Simulation summary

Task: estimate the r²SCAN result for Ag3In with Pt on 7 of 15 Ag sites and Sn on 1 of 5 In sites (remark: it fails the test of stability).
Answer: (V_compound − V_elements)/V_elements -9.26 %, formation energy relative to the pure elements -0.2611 eV/atom and energy relative to competing phases 0.0971 eV/atom

Task: estimate the r2SCAN+rVV10 result for MnZrSe3 in P21/m.
Answer: phonon entropy at 50 K 22.5 J/(mol K), phonon entropy at 100 K 68.5 J/(mol K), phonon entropy at 200 K 139.5 J/(mol K), phonon entropy at 298 K 186.0 J/(mol K), phonon entropy at 600 K 271.0 J/(mol K) and phonon entropy at 1000 K 334.5 J/(mol K)

Task: estimate the r²SCAN result for NaNd2RuO6 in P2_1/c, monoclinic.
Answer: isochoric heat capacity C_V at T = 50 K 34 J/(mol K), isochoric heat capacity C_V at T = 100 K 86 J/(mol K), isochoric heat capacity C_V at T = 200 K 161 J/(mol K), isochoric heat capacity C_V at T = 298 K 199 J/(mol K), isochoric heat capacity C_V at T = 600 K 234 J/(mol K) and isochoric heat capacity C_V at T = 1000 K 244 J/(mol K)

Task: estimate the PBEsol+DMFT result for Co2AgAl2 in Cm, monoclinic.
Answer: Sommerfeld coefficient 21.400 mJ/(mol K²)

Q: What does r²SCAN give for Ba2Pt4AuIn3 in P-4m2, tetragonal?
A: The convex hull distance ΔE_hull is 61 meV/atom, the E_coh is 4.46 eV per atom, the Fermi-level density of states is 0.45 per eV per atom, the unenhanced Sommerfeld coefficient γ is 10.7 mJ/(mol K²), the ρ_calc is 11.01 g/cm3 and the energy of formation including the spin-orbit interaction is -0.677 eV per atom.

Q: What does PBEsol+DMFT give for WMoSiGe3 in Amm2, orthorhombic?
A: The Sommerfeld coefficient is 1.776 mJ/(mol K²).

Q: What does r²SCAN give for HfMnZn11 in C2/m?
A: The convex hull distance ΔE_hull is 31 meV/atom, the E_coh is 2.09 eV per atom, the Fermi-level density of states is 0.24 per eV per atom, the unenhanced Sommerfeld coefficient γ is 7.5 mJ/(mol K²), the ρ_calc is 8.34 g/cm3 and the energy of formation including the spin-orbit interaction is -0.105 eV per atom.

Q: What does r2SCAN+rVV10 give for RbVSe2 in Fddd, orthorhombic?
A: The phonon entropy at 50 K is 34.4 J/(mol K), the phonon entropy at 100 K is 75.6 J/(mol K), the phonon entropy at 200 K is 131.6 J/(mol K), the phonon entropy at 298 K is 168.0 J/(mol K), the phonon entropy at 600 K is 235.6 J/(mol K) and the phonon entropy at 1000 K is 286.4 J/(mol K).

Q: What does r²SCAN give for BaSr8Ca4 in I4/m, tetragonal?
A: The convex hull distance ΔE_hull is 18 meV/atom, the E_coh is 1.90 eV per atom, the Fermi-level density of states is 0.44 per eV per atom, the unenhanced Sommerfeld coefficient γ is 13.5 mJ/(mol K²) and the ρ_calc is 2.42 g/cm3.

Task: estimate the first-order quasi-harmonic phonons in HSE06 (with r2SCAN's k-mesh correction) result for Ag2MgGeSe4 in I-4, tetragonal.
Answer: average linear thermal expansion coefficient at room temperature (HSE06) 7.9 10⁻⁶/K, linear expansion coefficient α averaged over 300–1000 K with the HSE06 hybrid functional 8.4 10⁻⁶/K, mode-averaged Gruneisen parameter ⟨γ⟩ from HSE06 at room temperature 0.75, isochoric temperature derivative of pressure at room temperature from the HSE06 hybrid functional 1.13 MPa/K, Reuss bound on the bulk modulus at room temperature calculated with the HSE06 hybrid functional 47.0 GPa and C_p(300 K) from HSE06 190.4 J/(mol K)

Task: estimate the r²SCAN result for Sr7Ge3N2 in Cmmm, orthorhombic.
Answer: convex hull distance ΔE_hull 55 meV/atom, E_coh 3.47 eV per atom, Fermi-level density of states 0.21 per eV per atom, unenhanced Sommerfeld coefficient γ 6.0 mJ/(mol K²) and ρ_calc 4.38 g/cm3

Q: What does r²SCAN give for CaCuAu in C2/m?
A: The convex hull distance ΔE_hull is 73 meV/atom, the E_coh is 3.63 eV per atom, the Fermi-level density of states is 0.33 per eV per atom, the unenhanced Sommerfeld coefficient γ is 2.34 mJ/(mol K²), the ρ_calc is 8.26 g/cm3 and the energy of formation including the spin-orbit interaction is -0.501 eV per atom.

Task: estimate the PBEsol+DMFT result for Ta5Fe(101) surface in P4/mmm, tetragonal (12.1 Å thick film).
Answer: Sommerfeld coefficient 17.574 mJ/(mol K²)

Task: estimate the r²SCAN result for AgGaCr4S8 in F-43m, cubic.
Answer: isochoric heat capacity C_V at T = 50 K 53 J/(mol K), isochoric heat capacity C_V at T = 100 K 151 J/(mol K), isochoric heat capacity C_V at T = 200 K 267 J/(mol K), isochoric heat capacity C_V at T = 298 K 308 J/(mol K), isochoric heat capacity C_V at T = 600 K 337 J/(mol K) and isochoric heat capacity C_V at T = 1000 K 344 J/(mol K)

Q: What does r²SCAN give for V2AuAl in P4/mmm, tetragonal?
A: The convex hull distance ΔE_hull is 0.0 meV/atom, the E_coh is 4.46 eV per atom, the Fermi-level density of states is 0.37 per eV per atom, the unenhanced Sommerfeld coefficient γ is 3.52 mJ/(mol K²), the ρ_calc is 9.04 g/cm3 and the energy of formation including the spin-orbit interaction is -0.394 eV per atom.

Task: estimate the r²SCAN result for Ta3V2W3 in Immm, orthorhombic.
Answer: convex hull distance ΔE_hull 83 meV/atom, E_coh 7.20 eV per atom, Fermi-level density of states 0.79 per eV per atom, unenhanced Sommerfeld coefficient γ 14.88 mJ/(mol K²), ρ_calc 15.47 g/cm3 and energy of formation including the spin-orbit interaction -0.054 eV per atom

Task: estimate the PBEsol+DMFT result for HfMo2Se2Te4 in P-6m2, hexagonal.
Answer: Sommerfeld coefficient 4.230 mJ/(mol K²)

Q: What does PBEsol+DMFT give for rhodium diantimonide (RhSb2) in P2_1/c, monoclinic?
A: The Sommerfeld coefficient is 0.267 mJ/(mol K²).

Task: estimate the r2SCAN+U result for Mn2CrO4 in C2/c, monoclinic.
Answer: isochoric heat capacity C_V at T = 50 K 11.9 J/(mol K), isochoric heat capacity C_V at T = 100 K 44.1 J/(mol K), isochoric heat capacity C_V at T = 200 K 100.8 J/(mol K), isochoric heat capacity C_V at T = 298 K 131.6 J/(mol K), isochoric heat capacity C_V at T = 600 K 161.7 J/(mol K) and isochoric heat capacity C_V at T = 1000 K 169.4 J/(mol K)

Q: What does r²SCAN give for Sr3PtAg in P2_1/c, monoclinic?
A: The convex hull distance ΔE_hull is 34 meV/atom, the E_coh is 3.30 eV per atom, the Fermi-level density of states is 0.51 per eV per atom, the unenhanced Sommerfeld coefficient γ is 6.05 mJ/(mol K²), the ρ_calc is 5.57 g/cm3 and the energy of formation including the spin-orbit interaction is -0.484 eV per atom.

Task: estimate the r²SCAN result for Ho2Zn17 in P6_3/mmc, hexagonal.
Answer: convex hull distance ΔE_hull 0.0 meV/atom, Fermi-level density of states 0.23 per eV per atom, unenhanced Sommerfeld coefficient γ 10.5 mJ/(mol K²) and ρ_calc 8.22 g/cm3

Task: estimate the r²SCAN result for ZrPt6In in P4/mmm, tetragonal.
Answer: convex hull distance ΔE_hull 0.0 meV/atom, E_coh 6.09 eV per atom, Fermi-level density of states 0.49 per eV per atom, unenhanced Sommerfeld coefficient γ 9.28 mJ/(mol K²), ρ_calc 17.62 g/cm3 and energy of formation including the spin-orbit interaction -0.778 eV per atom

Q: What does PBEsol+DMFT give for AlRuGa in Cmcm, orthorhombic?
A: The Sommerfeld coefficient is 1.044 mJ/(mol K²).

Q: What does PBEsol, harmonic give for Sc3MgCo8 in R3m, rhombohedral?
A: The top-to-bottom frequency ratio of the lowest-lying gap in the PBEsol phonon spectrum (1 when there is no gap) is 1, the PBEsol zero-point energy is 37.4 meV/atom and the vibrational entropy at 298 K (PBEsol) is 336 J/(mol K).

Q: What does r²SCAN give for NiAu4Zn3 in P4/mmm?
A: The convex hull distance ΔE_hull is 53 meV/atom, the E_coh is 2.99 eV per atom, the Fermi-level density of states is 0.36 per eV per atom, the unenhanced Sommerfeld coefficient γ is 6.72 mJ/(mol K²), the ρ_calc is 14.29 g/cm3 and the energy of formation including the spin-orbit interaction is -0.154 eV per atom.

Q: What does r²SCAN give for gadolinium fluoride sulfate (Gd(SO4)F) in Pnma, orthorhombic?
A: The phonon entropy at 50 K is 12.6 J/(mol K), the phonon entropy at 100 K is 42.7 J/(mol K), the phonon entropy at 200 K is 98.7 J/(mol K), the phonon entropy at 298 K is 142.1 J/(mol K), the phonon entropy at 600 K is 238.7 J/(mol K) and the phonon entropy at 1000 K is 320.6 J/(mol K).

Task: estimate the r²SCAN result for Ti3NbGa2C2 in P3m1, trigonal.
Answer: convex hull distance ΔE_hull 1 meV/atom, E_coh 5.98 eV per atom, Fermi-level density of states 0.35 per eV per atom, unenhanced Sommerfeld coefficient γ 6.64 mJ/(mol K²) and ρ_calc 6.02 g/cm3

Task: estimate the r²SCAN result for YFePt6 in P4/mmm, tetragonal.
Answer: convex hull distance ΔE_hull 20 meV/atom, E_coh 6.02 eV per atom, Fermi-level density of states 0.61 per eV per atom, unenhanced Sommerfeld coefficient γ 11.60 mJ/(mol K²), ρ_calc 17.1 g/cm3 and energy of formation including the spin-orbit interaction -0.624 eV per atom

Q: What does r²SCAN give for VW2MnB4 in Pmm2, orthorhombic?
A: The convex hull distance ΔE_hull is 18 meV/atom, the E_coh is 6.63 eV per atom, the Fermi-level density of states is 0.33 per eV per atom, the unenhanced Sommerfeld coefficient γ is 6.24 mJ/(mol K²), the ρ_calc is 11.15 g/cm3 and the energy of formation including the spin-orbit interaction is -0.538 eV per atom.

Q: What does r²SCAN give for Zn-alloyed PtBi2 (Zn site fraction 2/8 on the Pt sublattice) (remark: it fails the test of stability)?
A: The (V_compound − V_elements)/V_elements is -9.33 %, the formation energy relative to the pure elements is -0.164 eV/atom and the energy relative to competing phases is 0.080 eV/atom.

Task: estimate the r²SCAN result for Ca2ScTaO6 in P21/c.
Answer: phonon entropy at 50 K 9 J/(mol K), phonon entropy at 100 K 43 J/(mol K), phonon entropy at 200 K 125 J/(mol K), phonon entropy at 298 K 196 J/(mol K), phonon entropy at 600 K 348 J/(mol K) and phonon entropy at 1000 K 470 J/(mol K)

Task: estimate the r2SCAN+U, quasi-harmonic to first order, at constant pressure, with the electrons' part, if any result for brunogeierite (iron orthogermanate) (Fe2GeO4).
Answer: C_P (r²SCAN+U, T = 300 K) 135.8 J/(mol K)